First-principles data

compound & space group & measured & method & E$_f$ [eV atom⁻¹] \\
\hline
Li$_3$Cu$_2$FeO$_6$ & C2/m & - & r2SCAN+U & -1.53 \\
Gd$_2$WO$_6$ & P2$_1$2$_1$2$_1$ & Gd2WO6 (C2/c): formation enthalpy -2824 kJ/mol & DFT (r2SCAN) & -3.24 \\